{"compound": "MgTeO₄", "space_group": "Cmmm", "system": "compare: structure", "method": "LDA against the same structure", "ΔE (LDA) relative to the lower-lying structure reported for this attempt [meV/atom]": 21}
{"compound": "LiCuO₂", "space_group": "C2/m", "system": "compare: structure", "method": "LDA against the same structure", "ΔE (LDA) relative to the lower-lying structure reported for this attempt [meV/atom]": 42}
{"compound": "khatyrkite (CuAl₂)", "system": "compare: structure", "method": "LDA against the same structure", "ΔE (LDA) relative to the lower-lying structure reported for this attempt [meV/atom]": 27}